Calculated properties

1. FOV [Pmn2_1]: r²SCAN+U me* 4.30 mₑ
2. AuSe3SrY [Cmcm]: r²SCAN+rVV10 me* 0.50 mₑ
3. As2BaO8Zr [C2/m]: r²SCAN me* 1.20 mₑ
4. CdO4PRb [P2_1/m]: r²SCAN me* 0.51 mₑ
5. HgKSe3Y [Cmcm]: r²SCAN+rVV10 me* 0.26 mₑ
6. AsCd2P3Si2 [C2]: mTASK me* 0.35 mₑ
7. C2CaCrO6 [P-1]: r²SCAN+U me* 6.00 mₑ
8. CsNaMgSe2 [I-4m2]: optB88-vdW me* 0.23 mₑ
9. NaCd2GaS4 [I-42m]: r²SCAN me* 0.22 mₑ
10. Li3NbS4 [I-43m]: r²SCAN me* 1.70 mₑ
11. Cl2Cs4O [C2/m]: r²SCAN+rVV10 me* 0.45 mₑ
12. AlO4V [P2/c]: r²SCAN me* 2.11 mₑ
13. Zr3TiF15 [C2/c]: r²SCAN+U me* 9.90 mₑ
14. Br4CeGdH2 [P-6m2]: r²SCAN+rVV10 me* 41.00 mₑ
15. NaLaZr2O6 [P4/mmm]: PBEsol (remark: doubtful) me* 0.58 mₑ
16. O14STe4Y2 [P-1]: r²SCAN me* 2.40 mₑ
17. Cl3GdLa [C2/m]: r²SCAN+rVV10 me* 4.80 mₑ
18. NaO6Sc2U [R3]: r²SCAN+U me* 6.40 mₑ
19. Cl6FeU [C2/m]: r²SCAN+U+rVV10 me* 16.00 mₑ
20. BeSO4·4H2O [I-4c2]: r²SCAN+rVV10 me* 0.56 mₑ
21. Br4RaSr [R-3m]: r²SCAN+rVV10 me* 0.33 mₑ
22. Cs2HfTe6Tm2 [C2/m]: r²SCAN+rVV10 me* 0.56 mₑ
23. LiMoNaSe4 [I-4]: PBEsol me* 1.15 mₑ
24. O5Ra3Si [I4/mcm]: r²SCAN me* 0.32 mₑ